Computed values

Calculations on Pd₂InF₈ (space group C2/m) with r2SCAN+rVV10 yield a cell volume V of 291.9 Å³ and a number of formula units Z of 2.

Calculations on As₂S₃ (space group P2₁/c) with MACE-MPA-0+D3(BJ) (machine-learned potential) yield a unit-cell volume (Z = 4) of 450.0 Å³.

With HISS, we obtain for Mn₂Al₅Ga (space group Cmmm) (remark: doubtful) a cell volume of 257.1 Å³ and a number of formula units Z of 2.

Calculations on Hf2Fe2Ge2C (space group C2/m) with r²SCAN yield a volume of the unit cell of 201.9 Å³ and a number of formula units Z of 2.

With r²SCAN, we obtain for Ba3SrZn2S6 (space group Cm) a volume of the conventional unit cell of 646.1 Å³ and a number of atoms in the cell of 24.

With r²SCAN, we obtain for SrIn₂O₄ (space group Fd3̄m) a conventional cell volume of 849.5 Å³ and a number of formula units Z of 8.

With HSE06, we obtain for FrLaO₂ (space group P3₁21) a conventional cell volume of 331.9 Å³ and a number of atoms in the cell of 12.

With PBE, we obtain for Cs₃Na₂ZrAs₃ (space group C2/m) a volume of the unit cell of 1270 Å³ and a number of atoms in the cell of 36.